DFT (r2SCAN) gives Ag$_3$MnS$_4$ (I$\bar{4}$2m) (remark: metallic, and in good metals electrons carry most of the heat) a Pugh's ratio B/G of 6.89, a longitudinal sound velocity of 3.89 km/s, a transverse acoustic velocity of 1.36 km/s, a Debye velocity of 1.54 km/s, a Θ$_D$ of 165 K and a κ$_L$,min of 0.47 W/mK. hybrid DFT (HSE06) predicts that S vacancy in beta-GaS (P63/mmc) has a (0/-) CTL above the VBM of 1.76 eV, a (0/-) CTL below the CBM of 0.64 eV, a (-/2-) CTL above the VBM of 2.20 eV and a (-/2-) CTL below the CBM of 0.20 eV. r2SCAN+rVV10 gives C$_{10}$H$_8$CoN$_2$O$_6$V$_2$ (P$\bar{1}$) a bulk modulus of 27 GPa. DFT (r2SCAN) predicts that Ni$_3$RhSi$_4$ (Pm) has a calculated bandgap energy of 0.00 eV. r2SCAN+rVV10 predicts that C$_4$H$_{18}$B$_{12}$ (C2/c) has a NN C–H separation of 1.09 Å, a NN H–B separation of 1.18 Å and a d$_{NN}$(C–C) of 1.52 Å. r2SCAN with HSE06 band edges gives interstitial cadmium in CdCN$_2$ (R$\bar{3}$m) (reservoirs: phases into which the host would decompose) (remark: further charges may be stable) an E$_f$(q = +1, E$_F$ = E$_{VBM}$) of 2.29 eV and an E$_f$(q = 0, E$_F$ = E$_{VBM}$) of 3.12 eV. DFT (r2SCAN) gives the (0001) face of Sc$_2$HfB$_6$ (P6/mmm) a surface energy σ of 3.47 J m-2. DFT (r2SCAN) predicts that ZrCo$_4$Ni (F$\bar{4}$3m) has a magnetic polarization J of 1.01 T and a P(E$_F$) of -67 %. r2SCAN+rVV10 gives Cs$_2$La$_6$N$_2$Te$_7$ (C2/m) a mean Bader atomic volume of cesium of 43.2 Å^3, a mean Bader atomic volume of lanthanum of 23.3 Å^3, a mean Bader atomic volume of nitrogen of 17.1 Å^3 and a mean Bader atomic volume of tellurium of 53.3 Å^3. DFT (PBEsol) gives Hf2Co21B6 (Fm-3m) a current-weighted average electron MFP ⟨ℓ⟩ at 300 K of 11 nm and a spin polarisation of the current towards the majority spin of 76 %. r2SCAN+rVV10 predicts that (HfO$_2$)$_{0.354}$(Nb$_2$O$_5$)$_{0.143}$(WO$_3$)$_{0.263}$(ZrO$_2$)$_{0.24}$ glass (remark: a learned potential made the glass; the cells have voids; this method failed its lab check; its conductivities tend to be low) has a k$_{AF}$ (T = 100 K) of 0.329 W/mK, a k$_{AF}$ (T = 150 K) of 0.445 W/mK, a k$_{AF}$ (T = 200 K) of 0.532 W/mK, a k$_{AF}$ (T = 250 K) of 0.597 W/mK, a k$_{AF}$ (T = 400 K) of 0.710 W/mK and a k$_{AF}$ (T = 500 K) of 0.748 W/mK. hybrid DFT (HSE06) predicts that BeAg2TiSe4 (I-4) (at 1 GPa) has a lowest Γ-point phonon frequency excluding acoustic modes (imaginary reported as negative) of 32.03 cm^-1. DFT (PBEsol) gives Sc$_4$NbGa$_3$ (I4/mmm) an E$_f$ of -0.44 eV atom⁻¹. GW (G0W0@r2SCAN) predicts that Mn$_2$GeSe$_4$ (I$\bar{4}$2m) has a calculated minimum direct band gap of 2.363 eV. r2SCAN + SOC gives holes in Mg3Nb2O8 (C2/m) a Seebeck coefficient at 600 K and a carrier concentration of 1e+18 cm⁻³ of 804 uV/K, a Seebeck coefficient at 600 K and a carrier concentration of 1e+19 cm⁻³ of 605 uV/K, a Seebeck coefficient at 600 K and a carrier concentration of 1e+20 cm⁻³ of 407 uV/K and a Seebeck coefficient at 600 K and a carrier concentration of 1e+21 cm⁻³ of 206 uV/K. r2SCAN+rVV10 predicts that Pt$_3$Se$_2$ (P2$_1$/c) has a ρ$_{calc}$ of 13.57 g cm⁻³, a decomposition energy (negative if stable) of 35 meV per atom, a cohesion energy of 5.05 eV atom⁻¹ and a N(E$_F$) of 0.33 per eV per atom. DFT (r2SCAN) gives YVN$_2$ (P6$_3$/mmc) a m*$_{DOS}$ (electrons) of 3.0 m0, a N$_c$ at 300 K of 1.3e+20 cm⁻³, a spacing of the two lowest conduction bands in the spin channel of the CBM of 0.00 eV, a hole effective mass of 0.65 m0, a valence band DOS mass of 0.88 m0 and a hole effective density of states (Nv) at 300 K of 2.1e+19 cm⁻³. DFT (r2SCAN) predicts that Ba$_3$TeO$_6$ (R$\bar{3}$) (at T = 300 K) has a wavenumber below which modes carry 50% of the heat in a polycrystal with 100 nm grains of 43 cm^-1 and a wavenumber below which modes carry 90% of the heat in a polycrystal with 100 nm grains of 123 cm^-1. DFT (r2SCAN) predicts that La$_3$ScAg$_4$ (P4/mmm) has a bulk modulus of 60 GPa. DFT (r2SCAN) gives DyMgCo (Cmcm) (remark: 4f moments left out) a maximum local magnetic moment of 1.47 μB, a magnetic polarization J of 0.00 T, an absolute spin polarisation at the Fermi level of 0.00 % and a lowest energy among non-FM spin configurations, referenced to FM of -36 meV per magnetic atom. r2SCAN with HSE06 band edges predicts that interstitial H in Y4Si2O7S3 (I41/amd) (in the growth that favours it most) has a formation energy (E$_F$ = E$_g$/2) of 1.21 eV. r2SCAN+rVV10 gives Cs3Sr2I2Cl5 (I4/mmm) a hole effective mass in the ab plane of 2.3 m0. r2SCAN+U predicts that MgCoSnF$_6$ (P312) has a bandgap pressure coefficient α$_P$ of -77.1 meV/GPa, a calculated band gap volume deformation potential of 5.70 eV, a calculated dE_g^dir/d ln V of 5.68 eV, a log-log slope of magnetic moment versus volume of 0.00 and a hydrostatic bulk modulus of 73.9 GPa. DFT (r2SCAN) gives Gd2Mn2Ni5Cu3 (Cmcm) a maximum local magnetic moment of 7.17 μB, a magnetic polarization J of 0.40 T, an absolute spin polarisation at the Fermi level of 43 % and a lowest energy among non-FM spin configurations, referenced to FM of -94 meV per magnetic atom.